r2SCAN+U predicts that Sc11W12MoO48 (P2/m) (remark: the magnetic order is undecided) has a total magnetic moment of 15.00 μB per formula unit.

r2SCAN+rVV10 gives BaW3ReN5 (P4mm) a total magnetic moment of 0.00 μB per formula unit.